Q: What does HSE06 hybrid DFT give for K2HfF4BrCl (#8) (remark: doubtful: it includes the strain energy of another functional's geometry)?
A: The ΔE_mix vs. C2/m K2HfF4Cl2 and C2/m K2HfF4Br2 is 7.392 meV atom⁻¹.